Calculated properties

| crystal | symmetry | theory | result |
|---|---|---|---|
| hexagonal PdSrP | P-6m2 | SevenNet-0 (machine-learned potential) | volume of the conventional unit cell (3 atoms) 66.80 Å³; volume per atom 22.27 Å³ |
| monoclinic boron carbide (B4C) | Cm | r2SCAN+rVV10 | cell volume (Z = 6) 216.0 Å³ |
| tetragonal Cd6GeTe8 | P-42m | r2SCAN+rVV10 | volume of the unit cell (15 atoms) 515.9 Å³; volume per atom 34.39 Å³ |
| Cd3ZnS4 | P-4m2 | Stillinger-Weber (force field) | unit cell volume 187.5 Å³; number of formula units Z 1; volume per atom 23.44 Å³ |
| trigonal In2ZrHf3C2 | P3m1 | DFT-PBEsol | conventional cell volume 139.2 Å³; number of atoms in the cell 8 |
| rhombohedral Hf3TiC3N | R3m | MACE-MPA-0 (machine-learned potential) | unit cell volume (hexagonal axes, Z = 3) 284.4 Å³ |
| monoclinic Pt2Co2Pd4Fe | C2/m | MACE-MPA-0 (machine-learned potential) | cell volume V (18 atoms) 258.2 Å³; volume per atom 14.34 Å³ |
| tetragonal Rh23FeNb8 | P4/mmm | DFT-PBEsol | volume of the conventional unit cell 452.8 Å³; number of atoms in the cell 32 |
| monoclinic Fe3Tl4Cl12 | C2/m | r2SCAN+U+rVV10 | unit cell volume 926.4 Å³; number of formula units Z 2 |
| monoclinic strontium sulfite (SrSO3) | P21/m | DFT-PBEsol | cell volume (10 atoms) 139.2 Å³ |
| MgSn3O4 | P4mm | DFT (LDA) | unit cell volume (Z = 1) 134.5 Å³ |
| monoclinic Ta4Ge3Sn | Pm | r2SCAN-L | cell volume 154.3 Å³; number of formula units Z 1; volume per atom 19.28 Å³ |